First-principles data

tetragonal V3W2Ru (space group P4/mmm) by DFT-r2SCAN → energy above the hull (EAH) 36 meV atom⁻¹, cohesive energy 6.25 eV per atom, density of states at the Fermi level 0.53 per eV per atom, unrenormalized Sommerfeld coefficient γ_0 7.44 mJ/(mol K²), D_calc 12.21 g/cm3, ΔH_f (incl. SOC) -0.201 eV per atom
monoclinic Sc6Ge2TeS3 (space group C2/m) by DFT-r2SCAN → energy above the hull (EAH) 52 meV atom⁻¹, cohesive energy 5.17 eV per atom, density of states at the Fermi level 0.30 per eV per atom, unrenormalized Sommerfeld coefficient γ_0 8.4 mJ/(mol K²), D_calc 4.38 g/cm3, ΔH_f (incl. SOC) -1.585 eV per atom
monoclinic Ba2Zn3Al2 (space group C2/m) by DFT-r2SCAN → energy above the hull (EAH) 116 meV atom⁻¹, cohesive energy 2.40 eV per atom, density of states at the Fermi level 0.57 per eV per atom, unrenormalized Sommerfeld coefficient γ_0 9.45 mJ/(mol K²), D_calc 4.97 g/cm3
monoclinic Nb2RuPd6 (space group C2/m) by DFT-r2SCAN → energy above the hull (EAH) 76 meV atom⁻¹, cohesive energy 5.18 eV per atom, density of states at the Fermi level 0.74 per eV per atom, unrenormalized Sommerfeld coefficient γ_0 15.66 mJ/(mol K²), D_calc 11.22 g/cm3
tetragonal La5PtSe4 (space group I4/mmm) by r2SCAN+rVV10 → energy above the hull (EAH) 26 meV atom⁻¹, cohesive energy 5.85 eV per atom, density of states at the Fermi level 0.58 per eV per atom, unrenormalized Sommerfeld coefficient γ_0 13.7 mJ/(mol K²), D_calc 7.14 g/cm3, ΔH_f (incl. SOC) -2.032 eV per atom
orthorhombic Ba2LaTi3O9 (space group Cmmm) by r2SCAN+U → energy above the hull (EAH) 0.0 meV atom⁻¹, density of states at the Fermi level 0.15 per eV per atom, unrenormalized Sommerfeld coefficient γ_0 5.4 mJ/(mol K²), D_calc 6.16 g/cm3
tetragonal La2Rh4SnAs3 (space group P-4m2) by DFT-r2SCAN → energy above the hull (EAH) 72 meV atom⁻¹, cohesive energy 5.12 eV per atom, density of states at the Fermi level 0.73 per eV per atom, unrenormalized Sommerfeld coefficient γ_0 17.2 mJ/(mol K²), D_calc 8.90 g/cm3, ΔH_f (incl. SOC) -0.968 eV per atom
monoclinic Sr5Ga2Sn5 (space group C2/m) by DFT-r2SCAN → energy above the hull (EAH) 95 meV atom⁻¹, cohesive energy 3.20 eV per atom, density of states at the Fermi level 0.42 per eV per atom, unrenormalized Sommerfeld coefficient γ_0 11.9 mJ/(mol K²), D_calc 5.02 g/cm3, ΔH_f (incl. SOC) -0.623 eV per atom